First-principles data

Q: What does DFT-r2SCAN give for tetragonal Na$_{2}$Cd$_{2}$SnAs [#99]?
A: The volume per atom is 25 Å3/atom.

Task: estimate the DFT (LDA) result for cubic Al$_{3}$Pt [#223].
Answer: formation enthalpy -0.5 eV per atom